Within r2SCAN, cubic CaO4Y2 (Fd-3m, No. 227) is found to have a B of 120 GPa.

Within HSE06, a nanosheet of monoclinic SSe3Sn3 (P2_1/m, No. 11) (2-layer stack) is found to have a calculated VBM–CBM gap of 0.6 eV.